TaMo$_4$ (space group I4/mmm) by r2SCAN, from the optical spectrum -> Drude plasma frequency 6.54 eV
CaNiIn$_4$ (space group Cmcm) by r2SCAN, from the optical spectrum -> Drude plasma frequency 5.11 eV